When NbMnP in Pnma (no spin) is calculated with PBE, the D_calc is 7.58 g/cc, the cohesive energy per atom is 5.62 eV atom⁻¹ and the total DOS at the Fermi energy is 1.05 per eV per atom.

We ran r2SCAN on AlB2-type HfB₂ and found that its basal-plane ρe-ph at 300 K is 4.712 μΩ·cm, its c-axis ρe-ph at 300 K is 5.703 μΩ·cm, its electron-phonon coupling strength λ is 0.135 and its electron mean free path at 300 K is 45.89 nm. When HfB2 (P6/mmm) is measured, the resistivity is 10 μΩ cm.

When GeSi4C5 in I-4m2 is calculated with PBE, the lattice parameter a is 3.135 angstrom and the unit-cell edge length c is 22.15 angstrom.

When Li₃AuS₂ in Ibam is calculated with HSE06+D3, the calculated Eg^dir is 2.47 eV, the D_calc is 4.96 g/cc and the ΔE vs. competing phases is -7 meV atom⁻¹.

When defect chalcopyrite ZnGa₂Se₄ is calculated with r²SCAN+D3, the V/N is 23.7 Å^3/atom.

When Rh₂FeSn in I4/mmm is calculated with r2SCAN, the max. atomic moment is 3.38 Bohr magnetons, the magnetization is 0.81 T, the magnitude of the spin polarisation of the Fermi-level density of states is 8 % and the FM stabilisation energy against the most favourable competing order is 101 meV per magnetic atom. In experiments on it, the saturation moment per atom is 0.76 μB (tetragonally distorted Heusler, from low-field study).

When MoAl₅ in R32 is calculated with r2SCAN, the ΔE vs. competing phases is 7 meV atom⁻¹.

When PbF₃ in R3̄ is calculated with r2SCAN, the V/N is 18.2 Å^3/atom.

We ran r²SCAN+rVV10 on RbAg₃TeSe in C2/m and found that its D_calc is 6.45 g/cc, its ΔE vs. competing phases is 18 meV atom⁻¹ and its cohesive energy per atom is 3.05 eV atom⁻¹.

When Ni4O5 in C2/m is calculated with r2SCAN, the D_calc is 6.06 g/cc, the ΔE vs. competing phases is 58 meV atom⁻¹, the cohesive energy per atom is 4.72 eV atom⁻¹ and the total DOS at the Fermi energy is 0.30 per eV per atom.

When Ru₂RhPt in I4/mmm is calculated with SevenNet-l3i5 (machine-learned potential), the B0 is 280 GPa.

We ran SevenNet-l3i5+D3(BJ) (machine-learned potential) on ZnSiN₂ in R3m (remark: without LO-TO splitting) and found that its highest Γ-point phonon frequency is 1046 cm^-1.

When the Ca–O pair defect (host: Al₅Ga₁₄In₁₇N₃₆, thickness: 10 nm) is calculated with VASP (PBE+U), the energy of the defect level above the VB edge is 0.1573 eV, the base-10 logarithm of the SRH lifetime τ_SRH is -4.81 s and the base-10 logarithm of the internal quantum efficiency at 10 A·cm⁻² is 1.91 %.

When KBr₂Cl in P4/mmm is calculated with r²SCAN+rVV10 with independent particles and HSE06's gap, the ε∞ (IPA) is 3.50, the spread in the absorption edge across light polarizations is 3.13 eV, the theoretical maximum solar cell efficiency for a film 500 nm thick is 1.2 % and the α(589 nm) is 0.00 per μm.

When Co₄Ga₄Ge in R3̄m is calculated with r2SCAN, the net magnetic moment μ is 0.00 μB/atom.

When δ′-NbN in P63/mmc (+2% biaxial strain in the (0001) plane, other dimensions held) is calculated with PBEsol, the lowest Γ-point phonon frequency excluding acoustic modes (imaginary reported as negative) is 156.8 cm^-1, the basal-plane ρe-ph at 300 K is 18.20 μΩ·cm, the c-axis ρe-ph at 300 K is 14.51 μΩ·cm, the electron-phonon coupling strength λ is 0.213 and the electron mean free path at 300 K is 13.10 nm. Experimentally, unstrained NbN (fcc, Fm-3m) has a resistivity of 78 μΩ cm. Experimentally, unstrained NbN (phase not stated) has a resistivity of 58 μΩ cm and an electron–phonon coupling constant of 0.95 (femtosecond pump-probe reflectivity).